DFT results

Mn3V2 [I4/mmm, tetragonal] was studied in r²SCAN (remark: metallic, and in good metals electrons carry most of the heat), where its Pugh's ductility index (B/G) equals 1.21, its speed of longitudinal sound waves equals 5.62 km s⁻¹, its transverse elastic wave velocity vt equals 3.52 km s⁻¹, its vm equals 3.88 km s⁻¹, its Debye temperature equals 482 K and its theoretical minimum κL equals 1.2 W/mK.
Within r²SCAN, CuGe2As3 [Cc] is found to have a Pugh's ductility index (B/G) of 1.70, a speed of longitudinal sound waves of 4.86 km s⁻¹, a transverse elastic wave velocity vt of 2.79 km s⁻¹, a vm of 3.10 km s⁻¹, a Debye temperature of 330 K and a theoretical minimum κL of 0.74 W/mK.
Fe3Ti2As2 [R3m, rhombohedral] was studied in r²SCAN, where its Pugh's ductility index (B/G) equals 1.81, its speed of longitudinal sound waves equals 6.85 km s⁻¹, its transverse elastic wave velocity vt equals 3.87 km s⁻¹, its vm equals 4.30 km s⁻¹, its Debye temperature equals 547 K and its theoretical minimum κL equals 1.5 W/mK.
V6BaO11 [Cmcm, orthorhombic] was studied in r²SCAN+U, where its Pugh's ductility index (B/G) equals 2.30, its speed of longitudinal sound waves equals 7.54 km s⁻¹, its transverse elastic wave velocity vt equals 3.96 km s⁻¹, its vm equals 4.42 km s⁻¹, its Debye temperature equals 594 K and its theoretical minimum κL equals 1.7 W/mK.
Within r²SCAN, PdSmAs [P63mc, hexagonal] (remark: metallic, and in good metals electrons carry most of the heat) is found to have a Pugh's ductility index (B/G) of 2.46, a speed of longitudinal sound waves of 4.30 km s⁻¹, a transverse elastic wave velocity vt of 2.21 km s⁻¹, a vm of 2.47 km s⁻¹, a Debye temperature of 268 K and a theoretical minimum κL of 0.64 W/mK.
Nd2USe5 [Pnma] was studied in r²SCAN+rVV10, where its Pugh's ductility index (B/G) equals 1.93, its speed of longitudinal sound waves equals 3.95 km s⁻¹, its transverse elastic wave velocity vt equals 2.19 km s⁻¹, its vm equals 2.43 km s⁻¹, its Debye temperature equals 246 K and its theoretical minimum κL equals 0.53 W/mK.
AgPd2Ca3 [P4/mmm, tetragonal] was studied in r²SCAN (remark: metallic, and in good metals electrons carry most of the heat), where its Pugh's ductility index (B/G) equals 2.17, its speed of longitudinal sound waves equals 3.98 km s⁻¹, its transverse elastic wave velocity vt equals 2.13 km s⁻¹, its vm equals 2.38 km s⁻¹, its Debye temperature equals 250 K and its theoretical minimum κL equals 0.57 W/mK.
Within r²SCAN, RhRuCoNb [Pmmm, orthorhombic] (remark: metallic, and in good metals electrons carry most of the heat) is found to have a Pugh's ductility index (B/G) of 2.06, a speed of longitudinal sound waves of 6.09 km s⁻¹, a transverse elastic wave velocity vt of 3.31 km s⁻¹, a vm of 3.69 km s⁻¹, a Debye temperature of 457 K and a theoretical minimum κL of 1.2 W/mK.
Ba2SiS4 [Pnma, orthorhombic] was studied in r²SCAN+rVV10, where its Pugh's ductility index (B/G) equals 2.24, its speed of longitudinal sound waves equals 4.12 km s⁻¹, its transverse elastic wave velocity vt equals 2.18 km s⁻¹, its vm equals 2.44 km s⁻¹, its Debye temperature equals 245 K and its theoretical minimum κL equals 0.54 W/mK.
Zr3Fe [C2/m] was studied in r²SCAN (remark: metallic, and in good metals electrons carry most of the heat), where its Pugh's ductility index (B/G) equals 2.83, its speed of longitudinal sound waves equals 4.64 km s⁻¹, its transverse elastic wave velocity vt equals 2.28 km s⁻¹, its vm equals 2.56 km s⁻¹, its Debye temperature equals 279 K and its theoretical minimum κL equals 0.69 W/mK.
Within r²SCAN, Bi2O2Te [I4/mmm, tetragonal] is found to have a Pugh's ductility index (B/G) of 2.25, a speed of longitudinal sound waves of 3.67 km s⁻¹, a transverse elastic wave velocity vt of 1.94 km s⁻¹, a vm of 2.16 km s⁻¹, a Debye temperature of 236 K and a theoretical minimum κL of 0.56 W/mK.
AlZnAg [P3m1, trigonal] was studied in r²SCAN (remark: metallic, and in good metals electrons carry most of the heat), where its Pugh's ductility index (B/G) equals 3.96, its speed of longitudinal sound waves equals 4.31 km s⁻¹, its transverse elastic wave velocity vt equals 1.87 km s⁻¹, its vm equals 2.11 km s⁻¹, its Debye temperature equals 251 K and its theoretical minimum κL equals 0.71 W/mK.
In6LaCa5 [Cmmm, orthorhombic] was studied in r²SCAN (remark: metallic, and in good metals electrons carry most of the heat), where its Pugh's ductility index (B/G) equals 1.81, its speed of longitudinal sound waves equals 3.77 km s⁻¹, its transverse elastic wave velocity vt equals 2.12 km s⁻¹, its vm equals 2.36 km s⁻¹, its Debye temperature equals 230 K and its theoretical minimum κL equals 0.47 W/mK.
Within r²SCAN, ZnSrOSe [Pnma, orthorhombic] is found to have a Pugh's ductility index (B/G) of 2.12, a speed of longitudinal sound waves of 4.54 km s⁻¹, a transverse elastic wave velocity vt of 2.44 km s⁻¹, a vm of 2.72 km s⁻¹, a Debye temperature of 294 K and a theoretical minimum κL of 0.69 W/mK.
lithiowodginite (Ta3LiO8) was studied in r²SCAN, where its Pugh's ductility index (B/G) equals 1.73, its speed of longitudinal sound waves equals 5.09 km s⁻¹, its transverse elastic wave velocity vt equals 2.91 km s⁻¹, its vm equals 3.23 km s⁻¹, its Debye temperature equals 427 K and its theoretical minimum κL equals 1.2 W/mK.
Within r²SCAN, FeLaBN [P4/nmm, tetragonal] (remark: metallic, and in good metals electrons carry most of the heat) is found to have a Pugh's ductility index (B/G) of 2.03, a speed of longitudinal sound waves of 5.86 km s⁻¹, a transverse elastic wave velocity vt of 3.20 km s⁻¹, a vm of 3.56 km s⁻¹, a Debye temperature of 447 K and a theoretical minimum κL of 1.2 W/mK.
Within r²SCAN, Ga4RhRu3 [Pmmm, orthorhombic] (remark: metallic, and in good metals electrons carry most of the heat) is found to have a Pugh's ductility index (B/G) of 2.20, a speed of longitudinal sound waves of 5.83 km s⁻¹, a transverse elastic wave velocity vt of 3.10 km s⁻¹, a vm of 3.46 km s⁻¹, a Debye temperature of 433 K and a theoretical minimum κL of 1.2 W/mK.
Ti2Y2O5Se2 [I4/mmm, tetragonal] was studied in r²SCAN, where its Pugh's ductility index (B/G) equals 1.48, its speed of longitudinal sound waves equals 5.53 km s⁻¹, its transverse elastic wave velocity vt equals 3.30 km s⁻¹, its vm equals 3.65 km s⁻¹, its Debye temperature equals 433 K and its theoretical minimum κL equals 1.1 W/mK.
Within r²SCAN, Sr3Ca12Al [P4/mmm] (remark: metallic, and in good metals electrons carry most of the heat) is found to have a Pugh's ductility index (B/G) of 1.74, a speed of longitudinal sound waves of 4.05 km s⁻¹, a transverse elastic wave velocity vt of 2.31 km s⁻¹, a vm of 2.57 km s⁻¹, a Debye temperature of 219 K and a theoretical minimum κL of 0.40 W/mK.
Zr4Ir7Si6 [Im-3m] was studied in r²SCAN (remark: metallic, and in good metals electrons carry most of the heat), where its Pugh's ductility index (B/G) equals 1.92, its speed of longitudinal sound waves equals 5.68 km s⁻¹, its transverse elastic wave velocity vt equals 3.15 km s⁻¹, its vm equals 3.51 km s⁻¹, its Debye temperature equals 419 K and its theoretical minimum κL equals 1.1 W/mK.
Ti3SbTe3 [P63/m, hexagonal] was studied in r²SCAN+rVV10 (remark: metallic, and in good metals electrons carry most of the heat), where its Pugh's ductility index (B/G) equals 1.57, its speed of longitudinal sound waves equals 3.86 km s⁻¹, its transverse elastic wave velocity vt equals 2.27 km s⁻¹, its vm equals 2.51 km s⁻¹, its Debye temperature equals 251 K and its theoretical minimum κL equals 0.52 W/mK.
Al2PdBa [Cmcm, orthorhombic] was studied in r²SCAN (remark: metallic, and in good metals electrons carry most of the heat), where its Pugh's ductility index (B/G) equals 1.91, its speed of longitudinal sound waves equals 4.31 km s⁻¹, its transverse elastic wave velocity vt equals 2.39 km s⁻¹, its vm equals 2.67 km s⁻¹, its Debye temperature equals 273 K and its theoretical minimum κL equals 0.60 W/mK.
Within r²SCAN+rVV10, AuF [P21/m, monoclinic] is found to have a Pugh's ductility index (B/G) of 2.39, a speed of longitudinal sound waves of 2.57 km s⁻¹, a transverse elastic wave velocity vt of 1.33 km s⁻¹, a vm of 1.49 km s⁻¹, a Debye temperature of 181 K and a theoretical minimum κL of 0.49 W/mK.
Within r²SCAN+rVV10, Tl3AsSe3 [R3m, rhombohedral] is found to have a Pugh's ductility index (B/G) of 3.28, a speed of longitudinal sound waves of 2.15 km s⁻¹, a transverse elastic wave velocity vt of 1.00 km s⁻¹, a vm of 1.12 km s⁻¹, a Debye temperature of 109 K and a theoretical minimum κL of 0.25 W/mK.
InSbTe2 [R3m, rhombohedral] was studied in r²SCAN+rVV10, where its Pugh's ductility index (B/G) equals 1.80, its speed of longitudinal sound waves equals 2.72 km s⁻¹, its transverse elastic wave velocity vt equals 1.54 km s⁻¹, its vm equals 1.71 km s⁻¹, its Debye temperature equals 159 K and its theoretical minimum κL equals 0.31 W/mK.
Ti2Ta2Nb5 [P-1] was studied in r²SCAN (remark: metallic, and in good metals electrons carry most of the heat), where its Pugh's ductility index (B/G) equals 4.27, its speed of longitudinal sound waves equals 4.74 km s⁻¹, its transverse elastic wave velocity vt equals 2.00 km s⁻¹, its vm equals 2.26 km s⁻¹, its Debye temperature equals 258 K and its theoretical minimum κL equals 0.71 W/mK.
CsAlH5As3O12 [Cc] was studied in r²SCAN, where its Pugh's ductility index (B/G) equals 1.71, its speed of longitudinal sound waves equals 4.41 km s⁻¹, its transverse elastic wave velocity vt equals 2.53 km s⁻¹, its vm equals 2.81 km s⁻¹, its Debye temperature equals 368 K and its theoretical minimum κL equals 1.0 W/mK.
Nb4CrS8 [P63/mmc, hexagonal] was studied in r²SCAN (remark: metallic, and in good metals electrons carry most of the heat), where its Pugh's ductility index (B/G) equals 1.26, its speed of longitudinal sound waves equals 5.96 km s⁻¹, its transverse elastic wave velocity vt equals 3.70 km s⁻¹, its vm equals 4.08 km s⁻¹, its Debye temperature equals 464 K and its theoretical minimum κL equals 1.1 W/mK.
TiTe3 [P21/m, monoclinic] was studied in r²SCAN+rVV10 (remark: metallic, and in good metals electrons carry most of the heat), where its Pugh's ductility index (B/G) equals 2.11, its speed of longitudinal sound waves equals 2.94 km s⁻¹, its transverse elastic wave velocity vt equals 1.58 km s⁻¹, its vm equals 1.77 km s⁻¹, its Debye temperature equals 175 K and its theoretical minimum κL equals 0.38 W/mK.
AlPd6Fe2 [Fmmm, orthorhombic] was studied in r²SCAN (remark: metallic, and in good metals electrons carry most of the heat), where its Pugh's ductility index (B/G) equals 4.00, its speed of longitudinal sound waves equals 4.77 km s⁻¹, its transverse elastic wave velocity vt equals 2.07 km s⁻¹, its vm equals 2.33 km s⁻¹, its Debye temperature equals 286 K and its theoretical minimum κL equals 0.84 W/mK.
Y11Ta5O28 [Pm] was studied in r²SCAN, where its Pugh's ductility index (B/G) equals 1.93, its speed of longitudinal sound waves equals 6.59 km s⁻¹, its transverse elastic wave velocity vt equals 3.64 km s⁻¹, its vm equals 4.06 km s⁻¹, its Debye temperature equals 515 K and its theoretical minimum κL equals 1.4 W/mK.
Within r²SCAN, In6Au4Ba [P-6m2, hexagonal] (remark: metallic, and in good metals electrons carry most of the heat) is found to have a Pugh's ductility index (B/G) of 3.04, a speed of longitudinal sound waves of 3.10 km s⁻¹, a transverse elastic wave velocity vt of 1.48 km s⁻¹, a vm of 1.67 km s⁻¹, a Debye temperature of 173 K and a theoretical minimum κL of 0.41 W/mK.